DFT results

When AlBaLiSb$_{2}$ (space group #119) is calculated with LDA, the ΔH$_{f}$ is -0.72 eV atom⁻¹. When Bi$_{2}$Te (space group #164) is calculated with r²SCAN+rVV10, the ΔH$_{f}$ is -0.01 eV atom⁻¹. When monoclinic Br1 Cu1 H2 K1 O6 Se2 (space group P2/c, monoclinic) is calculated with r²SCAN+U, the ΔH$_{f}$ is -1.11 eV atom⁻¹. We ran r2SCAN on orthorhombic As2AuSm (space group Cmce, #64) and found that its ΔH$_{f}$ is -0.87 eV atom⁻¹. We ran r²SCAN+rVV10 on RbNaIn2Br8 (space group I-4m2) and found that its ΔH$_{f}$ is -1.24 eV atom⁻¹. As measured, InCl3 (C2/m) has a formation enthalpy of -128.4 kcal/mol (298 K). We ran HSEsol on indium(III) chloride (space group #12) and found that its ΔH$_{f}$ is -1.27 eV atom⁻¹. We ran r²SCAN+rVV10 on NaVO2(IO3)2·H2O (space group P21) and found that its ΔH$_{f}$ is -1.21 eV atom⁻¹. When LaCo2Cu (space group R-3m) is calculated with r2SCAN, the ΔH$_{f}$ is 0.03 eV atom⁻¹. When BiFeO$_{6}$Sr$_{2}$ (space group #225) is calculated with r²SCAN+U, the ΔH$_{f}$ is -2.15 eV atom⁻¹. We ran r2SCAN on Mg2ZnTe3O12 (space group P-31m) and found that its ΔH$_{f}$ is -1.53 eV atom⁻¹. We ran PBEsol on C$_{5}$Si$_{4}$Ti (space group #8) and found that its ΔH$_{f}$ is 0.50 eV atom⁻¹. We ran MACE-MPA-0 (machine-learned potential) on Pt2Si2SO5 (space group Cm) (remark: doubtful: it includes the strain energy of another functional's geometry) and found that its ΔH$_{f}$ is -1.41 eV atom⁻¹. Measurements on WO3 (yellow, P21/c) find a formation enthalpy of -840 kJ/mol (298 K). We ran r2SCAN on tungsten trioxide (space group #217) and found that its ΔH$_{f}$ is -2.31 eV atom⁻¹. Experimentally, Si2Te3 (P-31c) has a formation enthalpy of -18.3 kcal/mol (mass spectrometry of vapour). When silicon telluride (space group #166) is calculated with r²SCAN+D4, the ΔH$_{f}$ is 0.07 eV atom⁻¹. We ran r²SCAN+rVV10 on CsSnBi (space group P3m1) and found that its ΔH$_{f}$ is -0.38 eV atom⁻¹. When Ba$_{3}$O$_{9}$TiWZn (space group #186) is calculated with r²SCANh, the ΔH$_{f}$ is -2.94 eV atom⁻¹. We ran r²SCAN+rVV10 on GeS$_{4}$Th (space group #88) and found that its ΔH$_{f}$ is -1.27 eV atom⁻¹. We ran r2SCAN on Al$_{4}$In$_{3}$Sr$_{11}$ (space group #225) and found that its ΔH$_{f}$ is -0.34 eV atom⁻¹. We ran r²SCAN+rVV10 on BaV2SnO6 (space group P4/mmm) (remark: doubtful: it includes the strain energy of another functional's geometry) and found that its ΔH$_{f}$ is -2.57 eV atom⁻¹. We ran r2SCAN on CaIrP (space group #26) and found that its ΔH$_{f}$ is -1.07 eV atom⁻¹. We ran r2SCAN on CsLiSe$_{2}$Zn (space group #119) and found that its ΔH$_{f}$ is -1.27 eV atom⁻¹. When AgB$_{2}$CuS$_{4}$ (space group #82) is calculated with PBEsol, the ΔH$_{f}$ is -0.33 eV atom⁻¹. We ran r²SCANh on BaCdO$_{4}$ (space group #88) and found that its ΔH$_{f}$ is -0.94 eV atom⁻¹. When CsCaTbBr6 (space group P-31c) is calculated with r²SCAN+rVV10, the ΔH$_{f}$ is -2.18 eV atom⁻¹. When Zr4NbC4 (space group I4/m) is calculated with PBEsol, the ΔH$_{f}$ is -0.81 eV atom⁻¹. When Ga$_{4}$La$_{3}$Pd$_{4}$ (space group #71) is calculated with HSE06, the ΔH$_{f}$ is -0.95 eV atom⁻¹. We ran r2SCAN on Fe6Ni5Rh (space group Cmmm) and found that its ΔH$_{f}$ is -0.10 eV atom⁻¹. We ran RPA@r²SCAN on AuInTi (space group #216) and found that its ΔH$_{f}$ is -0.30 eV atom⁻¹. When Ag$_{2}$PtSr (space group #63) is calculated with PBEsol, the ΔH$_{f}$ is -0.30 eV atom⁻¹. When GeLa$_{4}$P (space group #123) is calculated with HSE06 (remark: doubtful: it includes the strain energy of another functional's geometry), the ΔH$_{f}$ is -0.88 eV atom⁻¹. We ran r2SCAN on Co$_{2}$Ni$_{2}$Pt (space group #12) and found that its ΔH$_{f}$ is -0.06 eV atom⁻¹. We ran MACE-MPA-0+D3(BJ) (machine-learned potential) on CdMg7O8 (space group P3m1) and found that its ΔH$_{f}$ is -2.62 eV atom⁻¹.